* cubic Mg6Ni7Al16 (space group Fm-3m, No. 225): r²SCAN unit-cell volume (116 atoms) 1711 Å³
* tetragonal Ba2SnTiO6 (space group P4mm, No. 99): SevenNet-l3i5 (machine-learned potential) volume of the conventional unit cell 140.6 Å³, number of formula units Z 1
* orthorhombic VSiO4 (space group Cmcm, No. 63): r²SCAN conventional cell volume 254.4 Å³, number of atoms in the cell 24, volume per atom 10.60 Å³
* tetragonal Ba3HfTiO7 (space group I4mm, No. 107): PBEsol unit cell volume 357.4 Å³, number of atoms in the cell 24
* tetragonal Ti4N5 (space group I4/m, No. 87): PBEsol volume of the conventional unit cell (18 atoms) 179.3 Å³
* Ca2Rh2Hg (space group Immm): HSE06 cell volume (10 atoms) 216.2 Å³
* monoclinic BeCd2Te3 (space group Cc, No. 9): PBEsol unit cell volume 706.6 Å³, number of atoms in the cell 24
* rhombohedral In5P2AsSb2 (space group R3m, No. 160): r2SCAN+SOC unit cell volume (hexagonal axes, 30 atoms) 897.6 Å³
* Ir5Pt3Ni2 (space group Cm): PBEsol volume of the conventional unit cell (Z = 2) 274.3 Å³
* monoclinic V2FePt3 (space group P2/c, No. 13): r²SCAN conventional cell volume (Z = 2) 169.8 Å³
* Sr3Al2Te2O12 (space group P-4m2): r²SCAN volume of the conventional unit cell 225.2 Å³, number of formula units Z 1, volume per atom 11.85 Å³
* trigonal Sr3Bi2 (space group P-3m1, No. 164): r²SCAN unit cell volume 204.5 Å³, number of atoms in the cell 5, volume per atom 40.90 Å³